DFT results

BaYAuSe3 in P21/m by r²SCAN+rVV10 => energy offset between the first and second valence bands 0.50 eV
Fe8MgY3 in R3m, No. 160 by DFT (r2SCAN) => principal component of the electric field gradient at the magnesium site -0.01 ×10²¹ V/m²
Cs2I3BrF2 in I4mm by DFT (PBEsol) => mh* (harmonic average over directions) 1.376 m_e, max. Γ phonon freq. (computed cell) 304.4 cm^-1, ΔH_mix relative to CsI2F (P4/mmm) and CsBr2F (P4/mmm) -18.02 meV/atom
Mg2PtRh in Fm-3m, No. 225, (111) surface, terminated by a half-occupied layer of Pt, with Mg beneath by DFT (r2SCAN) => scalar surface stress ½ Tr f (positive if tensile) 1.3 N/m
CuRu7 in Cmm2, No. 35 by GFN1-xTB (tight binding) => atomic volume 14.1 Å^3/atom
ScZr2Pd in I4/mmm by DFT (r2SCAN) => incompressibility 100 GPa
AgCd2GaSe4 in I-42m, No. 121 by r²SCAN + spin-orbit coupling (remark: The undoped crystal's own electrons and holes change the coefficient by 10 μV/K or more up to 10¹⁸ per cm³ at 900 K, and the second set's often at heavier doping and lower temperature too. Those values hang on the gap, and on giving electrons and holes the same relaxation time. r2SCAN usually makes a gap too narrow. HSE06 gives these bands a gap of 1.39 eV) => σ/τ at zero doping and T = 600 K 0.00091 ×10¹⁸ per Ω m s, σ/τ at zero doping and T = 900 K 0.031 ×10¹⁸ per Ω m s
O11SrTa2V2 in Cm, No. 8 by DFT (r2SCAN) => maximum clamped-ion Pockels coefficient 0.88 pm/V
AgCaO6Se2 in C2/c, No. 15 by DFT (r2SCAN) => atomic volume 15.2 Å^3/atom
wurtzite BeO, vanadium substituting for Be, growth conditions most conducive to defect formation by r²SCAN with HSE06 band edges => formation energy at the VBM for charge state +3 -5.20 eV, formation energy at the VBM for charge state +2 -4.12 eV, formation energy at the VBM for charge state 0 3.54 eV, formation energy at the VBM for charge state -1 11.08 eV, formation energy at the VBM for charge state -2 20.05 eV
BaNbO6Te in P-31c, No. 163 by DFT (r2SCAN) => plasma frequency 1.86 eV, √⟨v_F²⟩ 3.02 ×10⁵ m/s, ρλ 43.7 ×10⁻¹⁶ Ω m², ωp,min 0.24 eV, max. plasma freq. 2.27 eV, product of bulk resistivity and mean free path (ρ0λ) along the optimal axis 29.3 ×10⁻¹⁶ Ω m²
AgCa2FeO3Se in P4/nmm, No. 129 by DFT (r2SCAN) => maximum spin moment within an atomic sphere 3.61 μ_B